DFT results

crystal, space group, system, functional, binding energy shift [eV], initial state part of the shift [eV], screening part of the shift [eV]
AuRu2O3F6, Cm, "F 1s core level, reference: LiF, in space group 225", r²SCAN, 0.85, 3.58, -2.73
C15 LaRh₂, -, "La 3d, reference: fcc lanthanum, in space group 225", r²SCAN, 0.18, -1.06, 1.23